First-principles data

According to DFT-r2SCAN, trigonal YMgAl4 (space group P-3m1) has an absorption of a small sphere in water (400 to 700 nm) of 8.8 μm²/μm³ and an absorption of a small sphere in water (700 to 1350 nm) of 3.1 μm²/μm³.

At the DFT-HSE06 level, triclinic YMnGeO5 (space group P-1) shows a sizes of the largest moments within atomic spheres (Mn) of 3.29 μB.

According to r²SCAN+rVV10, YGe3 (space group Cmcm) has a width of the hyperbolic range of photon energy of 0.00 eV, a chroma C* of 6, a lightness L* of 84, a redness a* of 0.00, a yellowness b* of 6 and a least plasma energy over polarisations of 2.80 eV.

At the DFT-HSE06 level, CuNpCl6 (space group C2/m) shows a calculated band gap of 2.50 eV.

At the DFT-HSE06 level, monoclinic In5Ga3N8 (space group C2/m) shows a calculated smallest direct gap of 1.399 eV.

According to r²SCAN with hybrid band edges, the 4H-SiC/Ta0.6Al0.4O1.8N0.2 interface (remark: a learned potential made the glass) has a hole barrier of 1.931 eV.

According to DFT-r2SCAN, tetragonal Ba2Ag4Au3In (space group P-4m2) has a quadrupole coupling size (In) of 218 MHz and a highest NQR line (In) of 36.4 MHz.

At the DFT-r2SCAN level, tetragonal YAuIn5 (space group P4/mmm) shows a colour CIELAB (L*) of 86, a colour CIELAB (a*) of -1, a colour CIELAB (b*) of 4 and a colour CIELAB (C*) of 4.

According to DFT-r2SCAN, tetragonal CoAl3 (space group P4_2/mnm) has a resistivity times mean free path along worst axis of 39.6 ×10⁻¹⁶ Ω m².

At the HSE06 + SOC level, electrons in hexagonal KNbS2 (space group P6_3/mmc) shows a highest power factor over relaxation time (600 K) of 69 ×10¹⁰ W/(m K² s) and a highest power factor over relaxation time (900 K) of 94 ×10¹⁰ W/(m K² s).

At the PET-OMat-S (machine-learned potential) level, tetragonal HgZn3Se4 (space group P-4m2) shows an elastic constant C44 of 32.41 GPa, a Poisson's ratio (Hill average) of 0.305, a longitudinal speed of sound in a polycrystal of 3.766 km/s, a transverse speed of sound in a polycrystal of 1.994 km/s and an elastic Debye temperature of 226.1 K.

According to r²SCAN+U, the (010) surface of CoGeO3 (space group C2/c) (ending in 2 O over Co) has a moment within spheres of topmost atoms (Co) of 2.50 μB.

At the DFT-r2SCAN level, tetragonal CaZn2Al2 (space group I4/mmm) shows a mean interband ε2 from 800 to 2500 nm of 16.

According to DFT-r2SCAN, hexagonal Hf4C2SbAs (space group P-6m2) has an electrons per atom (filled shells, Hf 5d) of 3.0, an electrons per atom (filled shells, C 2p) of 3.4, a band centre from the Fermi level (filled shells, C 2p) of -3.59 eV, an electrons per atom (filled shells, Sb 5s) of 1.5, a band centre from the Fermi level (filled shells, Sb 5s) of -10.11 eV and an electrons per atom (filled shells, Sb 5p) of 3.5.

At the DFT-HSE06 level, rhombohedral AuVS2 (space group R-3m) shows a calculated band gap of 0.62 eV.

According to DFT-r2SCAN, orthorhombic LaYCu4 (space group Immm) has a states at the Fermi level of 0.53 per eV per atom.